Computed values

| crystal | symmetry | system | method | remark | result |
|---|---|---|---|---|---|
| S2SeTe3Zn6 | P1, triclinic | - | HSE | - | cell volume per atom 24.7 Å3/atom |
| InO4RhZn | Imma, orthorhombic | - | r2SCAN shifted to the HSE06 gap | - | calculated blueshift of the absorption onset from the bandgap 0.77 eV; direct optical absorption onset E_onset at 10 μm⁻¹ 3.69 eV; coefficient of direct absorption for 589 nm light 0.00 per μm; theoretical maximum power conversion efficiency of a 0.5 μm thick solar cell from direct absorption 1.5 % |
| Pt5Sn2Y | Immm, orthorhombic | - | r²SCAN | metallic, and in good metals electrons carry most of the heat | bulk modulus divided by modulus of rigidity 3.02; longitudinal elastic wave velocity (v_l) 4.04 km s⁻¹; shear sound velocity 1.94 km s⁻¹; average speed of sound 2.18 km s⁻¹; Debye characteristic temperature 242 K; lower limit of lattice thermal conductivity 0.62 W/(m K) |
| KLiMgCl4 | P21/m | - | r2SCAN+rVV10 | - | distance to the convex hull 99 meV atom⁻¹; atomization energy per atom 3.52 eV atom⁻¹; ρ_calc 2.05 g/cm^3 |
| AsIn4P3 | P-43m, cubic | - | r2SCAN+rVV10 | - | maximum phonon frequency 338 1/cm; highest LO phonon frequency at Γ 333 1/cm; average phonon frequency 192 1/cm; Debye temperature from the mean phonon frequency 368 K; largest phonon DOS gap 67 1/cm; zero-point energy (ZPE) 35.6 meV atom⁻¹ |
| BiCrO3 | R3m, rhombohedral | - | r2SCAN+U | - | conduction-band effective mass 0.39 m0 |
| K(110) on HfO2(210) (polar orthorhombic hafnia structure) | - | - | r2SCAN+rVV10 | - | interlayer distance at the interface 1.65 Å |
| ZnBeSe2 | I-42d | electrons | r2SCAN + SOC | - | thermoelectric power at 600 K and a carrier density of 1e+18 cm⁻³ -514 uV/K; thermoelectric power at 600 K and a carrier density of 1e+19 cm⁻³ -319 uV/K; thermoelectric power at 600 K and a carrier density of 1e+20 cm⁻³ -158 uV/K; thermoelectric power at 600 K and a carrier density of 1e+21 cm⁻³ -73 uV/K |
| Cd2Hg5Te7 | R3m, rhombohedral | - | vdW-DF | doubtful: it includes the strain energy of another functional's geometry | ΔH_f -0.23 eV atom⁻¹ |
| thortveitite-type Ca2As2O7 | C2/m | - | r²SCAN | has imaginary modes | high-frequency relative permittivity 2.89; index of refraction (n) 1.70; linear birefringence 0.045; below-gap reflectance 0.067; optical polarizability 14.6 Å³ per formula unit; highest LO frequency of the IR-active modes 982 1/cm |
| CuRu2Ta | I-4m2, tetragonal | in the TaRu2Pt lattice | r²SCAN | - | magnetization M 0.38 Bohr magnetons per atom |
| Cs6OSe2 | P-3m1, trigonal | - | DFT-LDA | - | directionally averaged hole effective mass (harmonic mean) 1.022 m0 |